formula  space group  functional  result
Ag5InSnSb  No. 25  DFT-LDA  cell volume (Z = 1) 151.3 Å³
NiPtGeO5  No. 9  r²SCAN+U  unit-cell volume (Z = 4) 329.6 Å³
α-yttrium trialuminide  -  r²SCAN  unit-cell volume (8 atoms) 156.9 Å³
Pt2CuHg2  No. 65  DFT-LDA  cell volume 161.5 Å³; number of atoms in the cell 10
hafnium titanate  No. 12  GGA-PBEsol  unit cell volume (24 atoms) 301.0 Å³; volume per atom 12.54 Å³
ScZr2Co  No. 99  r²SCAN  unit cell volume 80.28 Å³; number of atoms in the cell 4; volume per atom 20.07 Å³
HgZn4STe4  No. 160  r²SCAN  unit cell volume (hexagonal axes, 30 atoms) 839.7 Å³; volume per atom 27.99 Å³
K2Cd3Te4  No. 62  r²SCAN+rVV10  unit cell volume 1247 Å³; number of atoms in the cell 36
YCoB4  No. 55  r²SCAN  cell volume 228.0 Å³; number of formula units Z 4
In2SeBr2Cl2  No. 69  SCAN+rVV10  conventional cell volume (Z = 4) 881.8 Å³; volume per atom 31.49 Å³
KGeAs  No. 186  r²SCAN+rVV10  unit cell volume 160.7 Å³; number of formula units Z 2
Y2Lu2O  No. 123  GGA-PBEsol  unit cell volume (Z = 1) 111.3 Å³
K4AgAuSb2  No. 12  GGA-PBE  cell volume V (16 atoms) 560.2 Å³
fcc titanium  -  GGA-PBEsol  unit cell volume (4 atoms) 66.49 Å³
Hf8Ru3Pd  No. 123  HSE03  cell volume (12 atoms) 225.5 Å³; volume per atom 18.79 Å³
MgGa3O  No. 221  r²SCAN  volume of the conventional unit cell (Z = 1) 86.86 Å³
TiNiGe  No. 187  r²SCAN  cell volume (3 atoms) 40.98 Å³
LaPd2  No. 227  r²SCAN  cell volume (Z = 8) 480.4 Å³
Co3Cu2  No. 164  MEAM (force field)  cell volume V (10 atoms) 113.7 Å³; volume per atom 11.37 Å³
K3Y2InS6  C2/m  r²SCAN+rVV10  unit cell volume (Z = 2) 598.8 Å³; volume per atom 24.95 Å³
LuCmSe3  No. 63  r²SCAN+rVV10  unit-cell volume 505.6 Å³; number of atoms in the cell 20
RhNb8Mo3O32  P1  r²SCAN  unit-cell volume (Z = 1) 618.6 Å³
diopside (calcium magnesium metasilicate)  No. 15  vdW-DF3-opt2  cell volume 441.2 Å³; number of formula units Z 4
Pd2Sn3  P63/mmc  r²SCAN  volume of the conventional unit cell 215.2 Å³; number of formula units Z 2; volume per atom 21.52 Å³
ScNi5Si2  No. 71  r²SCAN  unit-cell volume (Z = 2) 199.0 Å³; volume per atom 12.44 Å³
RbK4AuP2  No. 166  r²SCAN  conventional cell volume (hexagonal axes) 733.8 Å³; number of atoms in the cell 24; volume per atom 30.58 Å³
CaMgCu  No. 62  GGA-PBE  volume of the conventional unit cell 276.1 Å³; number of formula units Z 4
Zn2CdS3  No. 36  GGA-PBE  conventional cell volume (24 atoms) 527.4 Å³
K2Ba5F12  No. 1  r²SCAN+rVV10  unit cell volume (Z = 1) 403.8 Å³
Mg2Rh3Al2  No. 123  r²SCAN  volume of the unit cell 206.5 Å³; number of atoms in the cell 14; volume per atom 14.75 Å³
KH2At  No. 11  r²SCAN+rVV10  conventional cell volume (8 atoms) 239.0 Å³
GeSi2N4  No. 74  GFN1-xTB (tight binding)  conventional cell volume (28 atoms) 263.8 Å³